Simulation summary

Task: estimate the r2SCAN result for As1 Bi1 C1 Na2 O7 (P2_1/m, monoclinic).
Answer: EFG V_zz (Na) -0.62 ×10²¹ V/m², EFG asymmetry (Na) 0.77, magnitude of the Na quadrupole coupling constant 1.56 MHz, position of the highest-frequency peak in the sodium NQR spectrum 0.851 MHz, EFG V_zz (Bi) -21.8 ×10²¹ V/m² and EFG asymmetry (Bi) 0.10

Task: estimate the r2SCAN result for Al1 Pd1 Y2 (P4/mmm, tetragonal).
Answer: EFG V_zz (Al) 0.06 ×10²¹ V/m², EFG asymmetry (Al) 0.00, magnitude of the Al quadrupole coupling constant 0.224 MHz and position of the highest-frequency peak in the aluminum NQR spectrum 0.067 MHz